DFT results

AlSnSbO6 (P-31c), Si on the Al site (Si_Al); hybrid DFT (HSE06) (remark: further charges may be stable); (+1/0) donor level above the valence band: 3.53 eV; (+1/0) donor level below the conduction band: 0.03 eV
BiTeO4 (C2), Bi vacancy (V_Bi), Wyck. 4c, x/a = 0.23, y/b = 0.51, z/c = 0.1; r2SCAN with HSE06 band edges (remark: further charges may be stable); (+1/0) donor level above the valence band: 1.52 eV; (+1/0) donor level below the conduction band: 2.22 eV; (0/−1) acceptor level above the valence band: 1.55 eV; (0/−1) acceptor level below the conduction band: 2.19 eV
lead titanium oxide (PbTiO3) (C2/c), Ni on the Ti site (Ni_Ti), 4e site (0, 0.7, 0.25); hybrid DFT (HSE06) (remark: further charges may be stable); (+4/+2) transition level above the valence band: 0.23 eV; (+4/+2) transition level below the conduction band: 3.62 eV; (+2/0) transition level above the valence band: 0.56 eV; (+2/0) transition level below the conduction band: 3.30 eV; (0/−1) acceptor level above the valence band: 1.09 eV; (0/−1) acceptor level below the conduction band: 2.76 eV
AgHg2AlTe4 (I-42m), Li on the Hg site (Li_Hg); r2SCAN+rVV10 with HSE06 band edges; (0/−1) acceptor level above the valence band: 0.02 eV; (0/−1) acceptor level below the conduction band: 0.95 eV